With r2SCAN + SOC, we obtain for conduction-band electrons in Ca₅P₃F in P6₃/mcm, no. 193 (remark: The undoped crystal's own electrons and holes change the coefficient by 10 μV/K or more up to 10¹⁸ per cm³ at 900 K, and the second set's often at heavier doping and lower temperature too. Those values hang on the gap, and on giving electrons and holes the same relaxation time. r2SCAN usually makes a gap too narrow. HSE06 gives these bands a gap of 1.33 eV) a Seebeck coefficient (1e+18 cm⁻³ doping, 600 K) of -715 μV K⁻¹, a Seebeck coefficient (1e+19 cm⁻³ doping, 600 K) of -516 μV K⁻¹, a Seebeck coefficient (1e+20 cm⁻³ doping, 600 K) of -319 μV K⁻¹ and a Seebeck coefficient (1e+21 cm⁻³ doping, 600 K) of -135 μV K⁻¹.
Calculations on C₁₅H₉ClO₂ in P1̄, no. 2 with r2SCAN+rVV10 yield an E above hull of 222 meV/atom, an E_coh per atom of 5.45 eV per atom and a density ρ of 1.53 g/cc.
With r2SCAN meta-GGA, we obtain for 237Np Mössbauer spectroscopy of CaNpO₂(SeO₃)₂ in P1̄, no. 2 a Np Mössbauer isomer shift with respect to NpAl₂ of -49 mm/s.
Calculations on titanium(IV) sulfide (TiS₂) in R3̄m, no. 166 with HSE06 + SOC yield a conductivity-to-relaxation-time ratio (undoped, a direction, 300 K) of 4.5e-05 ×10¹⁸ per Ω m s, a conductivity-to-relaxation-time ratio (undoped, a direction, 600 K) of 0.050 ×10¹⁸ per Ω m s, a conductivity-to-relaxation-time ratio (undoped, a direction, 900 K) of 0.68 ×10¹⁸ per Ω m s, an undoped electrical conductivity over relaxation time along the c axis at 300 K of 4.3e-06 ×10¹⁸ per Ω m s, an undoped electrical conductivity over relaxation time along the c axis at 600 K of 0.0039 ×10¹⁸ per Ω m s and an undoped electrical conductivity over relaxation time along the c axis at 900 K of 0.048 ×10¹⁸ per Ω m s.
Calculations on the (011) face of SrAg₂ intermetallic in Imma, no. 74 with r2SCAN meta-GGA yield a surface formation energy of 0.60 J/m².
Calculations on the (10-10) surface of IrRh2NiAl4 in R-3m (3.6 Å film) with r2SCAN meta-GGA yield a work function of 4.50 eV.
Calculations on BaAlSi₅O₂N₇ in P1, no. 1 with r2SCAN shifted to the HSE06 gap yield a direct absorption onset at α = 1 μm⁻¹ of 5.87 eV, a computed absorption onset energy minus bandgap of 0.61 eV, a direct absorption onset at α = 10 μm⁻¹ of 6.13 eV, a direct optical absorption coefficient α at λ = 589 nm of 0.00 per μm and a maximum theoretical PV efficiency for a 0.5-micrometer-thick absorber (direct absorption only) of 0.0 %.
Calculations on Ca₄BiO(PO₄)₃ in P2₁/m, no. 11 with r2SCAN meta-GGA yield a principal EFG component Vzz at the Bi site of -89.8 ×10²¹ V/m², an EFG asymmetry parameter η at the Bi site of 0.05, an absolute value of the nuclear quadrupole coupling constant of bismuth of 917 MHz and a highest nuclear quadrupole resonance frequency of bismuth of 153 MHz.